Simulation summary

According to r2SCAN, Al4Ga2CoCa (P4/mmm, tetragonal) has a cell volume V of 140.2 Å³ and a number of atoms in the cell of 8.
According to r2SCAN, Zn4Mg5 (P6_3/mcm, hexagonal) has a cell volume V (18 atoms) of 328.7 Å³.
At the LDA level, Pd3AuZn4 (P4/mmm) shows a cell volume V (8 atoms) of 109.1 Å³.
At the r2SCAN+rVV10 level, PuSrTlBr6 (P-31c, trigonal) shows a cell volume V of 685.6 Å³ and a number of atoms in the cell of 18.